At the r2SCAN+rVV10 level, melt-quenched amorphous SiNH (atomic ratio Si:N:H = 50:35:15, 2.273 g/cm3) (remark: a learned potential made the glass) shows a vibrational specific heat (harmonic, T = 100 K) of 0.230 J/(g K), a vibrational specific heat (harmonic, T = 150 K) of 0.397 J/(g K), a vibrational specific heat (harmonic, T = 200 K) of 0.543 J/(g K), a vibrational specific heat (harmonic, T = 250 K) of 0.667 J/(g K), a vibrational specific heat (harmonic, T = 300 K) of 0.768 J/(g K) and a vibrational specific heat (harmonic, T = 400 K) of 0.915 J/(g K).
According to DFT (r2SCAN), Ga2Cu2Te3Se in C2 has a large-polaron binding energy for holes of 5 meV and a Fröhlich polaron binding energy E_p (electron) of 2 meV.
At the DFT (r2SCAN) level, MgAu2ZnGa in P3m1 shows a heat of formation of -0.36 eV per atom.
According to r2SCAN with HSE06 band edges, N_{S} in Zn2MgS3 in Imm2 (2b position, fractional coordinates 0, 0.5, 0.23) has an acceptor ionization energy (-/0) of 0.91 eV and a (-/0) acceptor level below the conduction band of 2.78 eV.
At the hybrid DFT (HSE06) level, Ca4SrO5 in C2/m (biaxially strained by -0.8% in the (001) plane) shows a calculated E_gap of 5.14 eV.
At the hybrid DFT (HSE06) level, HgZnCd4Se6 in Cm shows an effective mass of electrons of 0.09 m0.
According to DFT (r2SCAN), RhEuSr3O6 in R-3c has a cell volume per atom of 14.4 Å^3/atom.
At the SevenNet-l3i5 (machine-learned potential) level, SnCuLiMgS4 in I-4 (biaxially strained by +2% in the (001) plane) shows a frequency of the lowest Γ-point optical mode (negative values denote imaginary frequencies) of 78.36 cm^-1.
At the hybrid DFT (HSE06) level, VMnKF6 in P312 (biaxially strained by -2% in the (0001) plane) shows a total magnetic moment per atom of 0.78 μB per atom.
At the r2SCAN+U level, WCoLaNaO6 in P2_1 shows a distance to the convex hull of 0.0 meV atom⁻¹ and a mass per unit volume of 6.86 g/cm^3.
According to r2SCAN+rVV10, Fm-3m Ag(110) on Fd-3m ZnGa2O4(110), fit 2 (remark: this method failed a lab check: work of separation) has a work of interfacial separation of 1.05 J/m^2.
According to hybrid DFT (HSE06), Ge_{i} in magnesium germanium nitride (MgGeN2) in Cm (remark: further charges may be stable) has a (0/+) donor level above the valence band of 1.69 eV and a donor ionization energy (0/+) of 1.07 eV.